PET-OMat-S (machine-learned potential) predicts that CsHg2InTe4 (space group I222, no. 23) has a wavenumber of the lowest-lying optical phonon at the Brillouin zone centre (negative if imaginary) of 17.30 cm^-1.

PBEsol+DMFT at 600 K gives Ca4Mg3FeSi8O24 (space group P1) a share of the density of states projected onto magnetic ions at the poorer gap edge in dynamical mean-field theory (0 if there is no gap or a wide band sets it) of 24 %.